DFT results

r2SCAN predicts that L12 Pt3Ag ((001)-plane biaxial strain: +0.8%) has a lowest zone-center optical phonon frequency (negative if imaginary) of 114.5 cm⁻¹.